First-principles data

Compound & Symmetry & Theory & Result \\
\hline
YNiAl₂ & P4/mmm & DFT (r2SCAN) & conventional cell volume 70.71 Å³; number of atoms in the cell 4; volume per atom 17.68 Å³ \\
Cd₄Pd₃AuPb₄ & C222 & SevenNet-0 (machine-learned potential) & conventional cell volume (Z = 2) 551.2 Å³; volume per atom 22.97 Å³ \\
RbNb₃S₆ & P-3m1 & DFT (r2SCAN) & conventional cell volume (40 atoms) 1011 Å³ \\
In₃GaSb₃P & Pm & DFT-PBEsol & conventional cell volume 245.5 Å³; number of atoms in the cell 8 \\
Li₅NiSb₂ & P-6m2 & DFT (r2SCAN) & conventional cell volume (8 atoms) 144.6 Å³ \\
Li2AuAs & P63/mmc & HSEsol & conventional cell volume (Z = 2) 131.0 Å³; volume per atom 16.37 Å³ \\
CaSc2O4 & Fd-3m & DFT (r2SCAN) & conventional cell volume 745.4 Å³; number of formula units Z 8; volume per atom 13.31 Å³ \\
Co₃Ag₃Cu & R3m & PET-OMat-S (machine-learned potential) & conventional cell volume (hexagonal axes, 21 atoms) 296.1 Å³ \\
Y4SiTe3 & P2/c & DFT (r2SCAN) & conventional cell volume (Z = 2) 457.1 Å³ \\
Li₂ZrF₆ & P-31m & PET-MAD-S 1.6+D3(BJ) (machine-learned potential) & conventional cell volume (9 atoms) 97.16 Å³ \\
Sr₂ZnWO₆ & I4/m & DFT (r2SCAN) & conventional cell volume 249.6 Å³; number of formula units Z 2; volume per atom 12.48 Å³ \\
NdN & Fm-3m & r2SCAN0 & conventional cell volume (8 atoms) 136.2 Å³ \\
TlSbTeO₆ & P-31c & DFT (r2SCAN) & conventional cell volume 301.0 Å³; number of formula units Z 2 \\
Li5SbO5 & C2/m & DFT (r2SCAN) & conventional cell volume 212.0 Å³; number of atoms in the cell 22 \\
KAlS₂ & P-4m2 & r2SCAN+D3(BJ) & conventional cell volume 102.4 Å³; number of formula units Z 1 \\
Cd2Be3O5 & I-4m2 & MACE-MPA-0 (machine-learned potential) & conventional cell volume 204.3 Å³; number of atoms in the cell 20 \\
SrGeOTeS & P2₁2₁2₁ & HSE06+D3 & conventional cell volume 464.0 Å³; number of formula units Z 4; volume per atom 23.20 Å³ \\
Ba₃Zn₃AsP₂H₃ & R3 & DFT (r2SCAN) & conventional cell volume (hexagonal axes) 714.7 Å³; number of atoms in the cell 36; volume per atom 19.85 Å³ \\
AgAsO₃ & P-1 & DFT (r2SCAN) & conventional cell volume (Z = 6) 438.0 Å³ \\
Cu₂SiO₃(SeO₃) & P1 & r2SCAN+rVV10 & conventional cell volume (Z = 8) 1003 Å³; volume per atom 12.54 Å³ \\
K₂CdSnI₆ & R3 & hybrid DFT (HSE06) & conventional cell volume (hexagonal axes) 1298 Å³; number of atoms in the cell 30 \\
rock-salt MgSe & Fm-3m & r2SCAN+rVV10 & conventional cell volume 162.3 Å³; number of formula units Z 4 \\
MoSe₂ & P2₁/m & rev-vdW-DF2 & conventional cell volume (12 atoms) 251.4 Å³ \\
AgZnSn & P6₃mc & PET-MAD-S 1.6 (machine-learned potential) & conventional cell volume (6 atoms) 136.1 Å³; volume per atom 22.69 Å³ \\